First-principles data

## Cu3Au-type Ni3Sn
r²SCAN results
Fermi velocity: 1.55 10⁵ m/s

## Zr2Rh in Fddd, no. 70
r²SCAN results
Fermi velocity: 2.11 10⁵ m/s